cinnabar (mercury sulfide) / HSEsol / total magnetic moment per atom 0.00 μ_B/atom
Be$_4$CaBaAs$_4$ (space group P$\bar{3}$m1, no. 164) / r2SCAN+rVV10 / total magnetic moment per atom 0.00 μ_B/atom